DFT results

r²SCAN run on Cu3 In2 La1 (space group Cmmm, no. 65) finished: In 5s electron count per atom (filled states) = 1.1, band center ε_5s − EF of occupied In states = -5.95 eV, In 5p electron count per atom (filled states) = 2.4, band center ε_5p − EF of occupied In states = -2.79 eV
r²SCAN run on K2BiInO4 (space group P2/m) finished: In 5s electron count per atom (filled states) = 0.6, centroid of the occupied In 5s PDOS (E_VBM = 0) = -5.34 eV, In 5p electron count per atom (filled states) = 0.7, centroid of the occupied In 5p PDOS (E_VBM = 0) = -3.65 eV, O 2p electron count per atom (filled states) = 5.0, centroid of the occupied O 2p PDOS (E_VBM = 0) = -2.70 eV